Simulation summary

## 2H graphite (carbon), 2D form, layer count 5
rev-vdW-DF2 results
remark: doubtful
cleaving energy: 0.40 J/m2